PET-OMat-S (machine-learned potential) predicts that ZrGeSi$_2$O$_8$ (P2/m) has a volume of the unit cell (12 atoms) of 116.0 Å³.
r2SCAN+U gives Mn$_2$AsO$_5$H (Pnnm) a volume of the unit cell of 471.6 Å³ and a number of atoms in the cell of 36.
vdW-DF3-opt2 predicts that C15 Zn$_2$Hf has a volume of the unit cell (24 atoms) of 385.0 Å³.
DFT (r2SCAN) gives Li6AsP (P-6m2) a volume of the unit cell of 122.2 Å³ and a number of formula units Z of 1.